Computed values

Mn2ScO6 (space group P-31m) was studied in r2SCAN+U, where its hull distance equals 82 meV/atom, its N(EF) equals 0.80 per eV per atom, its bare electronic specific heat coefficient γ equals 16.92 mJ/(mol K²) and its calculated density equals 4.51 g/cc.
Within r2SCAN, BaRu4P12 (space group Im-3) is found to have a hull distance of 32 meV/atom, a cohesion energy of 4.66 eV per atom, a N(EF) of 0.21 per eV per atom, a bare electronic specific heat coefficient γ of 8.5 mJ/(mol K²) and a calculated density of 5.65 g/cc.
zinc blende Si0.5Ge0.5 (space group F-43m) (pressurized to 4.5 GPa) was studied in PBEsol, where its mean coefficient of linear thermal expansion at room temperature equals 2.480 ppm/K, its thermodynamic Grüneisen parameter γth at room temperature equals 0.430, its isobaric heat capacity Cp at room temperature equals 21.22 J/(mol K) and its standard entropy at 298.15 K equals 25.08 J/(mol K).
Ba4PdP2 (space group I-42d) was studied in r2SCAN+rVV10, where its vibrational contribution to the entropy at 50 K equals 65.1 J/(mol K), its vibrational contribution to the entropy at 100 K equals 149.1 J/(mol K), its vibrational contribution to the entropy at 200 K equals 256.9 J/(mol K), its vibrational contribution to the entropy at 298 K equals 323.4 J/(mol K), its vibrational contribution to the entropy at 600 K equals 443.8 J/(mol K) and its vibrational contribution to the entropy at 1000 K equals 532.7 J/(mol K).
Tl2NiRh3F12 (space group R-3m) was studied in r2SCAN+U, where its hull distance equals 51 meV/atom, its N(EF) equals 0.25 per eV per atom, its bare electronic specific heat coefficient γ equals 10.6 mJ/(mol K²), its calculated density equals 5.87 g/cc and its E_form (SOC) equals -1.859 eV per atom.
Within r2SCAN, harmonic, at constant volume, FeCo6 (space group C2/m) is found to have a r²SCAN-calculated harmonic lattice heat capacity Cv at 298 K of 159.6 J/(mol K).
Within r2SCAN, Ru2Zn6Ga (space group C2/m) is found to have a hull distance of 83 meV/atom, a cohesion energy of 2.83 eV per atom, a N(EF) of 0.29 per eV per atom, a bare electronic specific heat coefficient γ of 6.03 mJ/(mol K²) and a calculated density of 8.91 g/cc.
AuInGa4 (space group C2/m) was studied in r2SCAN, where its hull distance equals 114 meV/atom, its cohesion energy equals 2.88 eV per atom, its N(EF) equals 0.38 per eV per atom, its bare electronic specific heat coefficient γ equals 5.46 mJ/(mol K²), its calculated density equals 8.41 g/cc and its E_form (SOC) equals -0.027 eV per atom.